Calculated properties

With HSE06+D3, we obtain for C6H10Cl4N4Sn (P-1) a unit cell volume (Z = 1) of 351.5 Å³ and a volume per atom of 14.06 Å³.
Calculations on Li5GaSe4 (I-42m, tetragonal) with HSEsol yield a conventional cell volume (20 atoms) of 395.0 Å³.